AgScO2(01-12)/cubic ZnS(110)
functional: r²SCAN+rVV10
work of separation W_sep: 0.60 J/m²
shortest nearest-neighbour distance across the interface: 2.04 Å
interface dipole Δ: -0.94 eV

F-43m InSb(100) on I-4 BPO4(100)
functional: r²SCAN+rVV10
work of separation W_sep: 0.202 J/m²
shortest nearest-neighbour distance across the interface: 2.68 Å
interface dipole Δ: 0.530 eV

Ca3PN(110)/CuGaSe2(110)
functional: r²SCAN+rVV10
work of separation W_sep: 1.10 J/m²
shortest nearest-neighbour distance across the interface: 1.85 Å

Ir(110)/YOF(01-12), coincidence cell 3
functional: r²SCAN+rVV10
remark: this method failed a lab check: work of separation
work of separation W_sep: 1.39 J/m²

Rh(001)/Hf-ended orthorhombic perovskite-structured SrHfO3(101) interface
functional: r²SCAN+rVV10
remark: this method failed a lab check: a work of adhesion's change between two substrates
work of separation W_sep: 1.86 J/m²
W_ad (capped at 2γ_metal): 1.86 J/m²
contact angle (CA): 113 deg

WS2(0001)/tetragonal BaTiO3(100)
functional: r²SCAN+rVV10
work of separation W_sep: 0.49 J/m²
shortest nearest-neighbour distance across the interface: 2.85 Å
interface dipole Δ: -0.32 eV

P63/mmc Zr(0001) on I4/mmm Y2BiO2(001)
functional: r²SCAN+rVV10
work of separation W_sep: 2.95 J/m²
shortest nearest-neighbour distance across the interface: 2.88 Å
work function of Zr minus that of Y2BiO2: -0.510 eV

Hf2S(0001)/V2B3(111)
functional: r²SCAN+rVV10
work of separation W_sep: 4.50 J/m²
shortest nearest-neighbour distance across the interface: 2.26 Å
work function of Hf2S minus that of V2B3: -0.317 eV

I-42d CdSiAs2(110) on I-42d CdGeAs2(110)
functional: r²SCAN+rVV10
ideal work of separation: 1.48 J/m²
smallest atom-to-atom distance between the two slabs: 2.37 Å
interface dipole Δ: 0.02 eV

SrGa4(103)/AlInN2(110) [wurtzite (10-10)]
functional: r²SCAN+rVV10
remark: this method failed a lab check: work of separation
work of separation W_sep: 1.64 J/m²

VTc(100)/Ga2Se3(010)
functional: r²SCAN+rVV10
remark: this method failed a lab check: work of separation
work of separation W_sep: 2.51 J/m²

Pm-3n Mo3Si(100) on Pnma GeS(001)
functional: r²SCAN+rVV10
remark: this method failed a lab check: work of separation
work of separation W_sep: 2.41 J/m²

KF(100)/Na3AgO2(001)
functional: r²SCAN+rVV10
work of separation W_sep: 0.596 J/m²
shortest nearest-neighbour distance across the interface: 2.18 Å
interface dipole Δ: 0.0530 eV

MgO(100)/Dy2O3(110)
functional: r²SCAN+rVV10
work of separation W_sep: 1.04 J/m²
shortest nearest-neighbour distance across the interface: 2.12 Å
interface dipole Δ: 0.212 eV

hexagonal MoTe2(0001)/CaZn2As2(0001)
functional: r²SCAN+rVV10
work of separation W_sep: 0.376 J/m²
shortest nearest-neighbour distance across the interface: 3.01 Å
interface dipole Δ: -0.299 eV

WS2(0001)/CaMg2Bi2(0001)
functional: r²SCAN+rVV10
work of separation W_sep: 0.395 J/m²
shortest nearest-neighbour distance across the interface: 2.78 Å

Th2N2Te(101)/tetragonal ZrO2(101)
functional: r²SCAN+rVV10
work of separation W_sep: 0.902 J/m²
shortest nearest-neighbour distance across the interface: 2.02 Å
interface dipole Δ: -1.63 eV

Cmcm LaRh(001) on P63mc AlN(10-10)
functional: r²SCAN+rVV10
remark: this method failed a lab check: work of separation
work of separation W_sep: 2.13 J/m²

ZnAs(001)/LiH(100)
functional: r²SCAN+rVV10
work of separation W_sep: 0.44 J/m²
shortest nearest-neighbour distance across the interface: 1.67 Å
interface dipole Δ: 1.54 eV

AgCd2GaS4(010)/TlErS2(0001)
functional: r²SCAN+rVV10
work of separation W_sep: 0.31 J/m²
shortest nearest-neighbour distance across the interface: 3.15 Å
interface dipole Δ: 1.16 eV

CuAu(101)/rhombohedral trifluoride-structured AlF3(01−12) interface
functional: r²SCAN+rVV10
remark: this method failed a lab check: a work of adhesion's change between two substrates
work of separation W_sep: 0.50 J/m²
W_ad (capped at 2γ_metal): 0.50 J/m²
contact angle (CA): 130 deg

InSe(0001) (P63/mmc)/RbLaO2(10-11)
functional: r²SCAN+rVV10
work of separation W_sep: 0.211 J/m²
shortest nearest-neighbour distance across the interface: 3.22 Å
interface dipole Δ: 1.14 eV

ZnFe2O4(110)/Ba2BiSbO6(11-20)
functional: r²SCAN+rVV10
work of separation W_sep: 2.00 J/m²
shortest nearest-neighbour distance across the interface: 1.97 Å
interface dipole Δ: 0.847 eV

ZnSe(110)/RbTmO2(0001), coincidence cell 2
functional: r²SCAN+rVV10
work of separation W_sep: 0.222 J/m²
shortest nearest-neighbour distance across the interface: 3.68 Å
interface dipole Δ: 2.24 eV

Pt2Si(101)/PbTi3O7(100)
functional: r²SCAN+rVV10
remark: this method failed a lab check: work of separation
work of separation W_sep: 0.67 J/m²

LaH2(111)/VB(001)
functional: r²SCAN+rVV10
work of separation W_sep: 2.27 J/m²
shortest nearest-neighbour distance across the interface: 1.80 Å
work function of LaH2 minus that of VB: -1.45 eV

ZrB2(11-20)/Dy2O2Te(101)
functional: r²SCAN+rVV10
remark: this method failed a lab check: work of separation
work of separation W_sep: 1.61 J/m²

Nb5Se4(110)/monoclinic BiVO4(11-1)
functional: r²SCAN+rVV10
remark: this method failed a lab check: work of separation
work of separation W_sep: 0.67 J/m²

PtSi(100)/BaZrO3(100)
functional: r²SCAN+rVV10
remark: this method failed a lab check: work of separation
work of separation W_sep: 1.99 J/m²

ZnTe(110)/Cs2SnCl6(110)
functional: r²SCAN+rVV10
work of separation W_sep: 0.115 J/m²
shortest nearest-neighbour distance across the interface: 3.53 Å
interface dipole Δ: -0.0407 eV

Nd(0001)/Ta(110)
functional: r²SCAN+rVV10
work of separation W_sep: 2.92 J/m²
shortest nearest-neighbour distance across the interface: 2.95 Å
work function of Nd minus that of Ta: -1.64 eV

P42/mnm GeO2(100) on C2/m Al2O3(100)
functional: r²SCAN+rVV10
work of separation W_sep: 0.63 J/m²
shortest nearest-neighbour distance across the interface: 1.89 Å
interface dipole Δ: 0.83 eV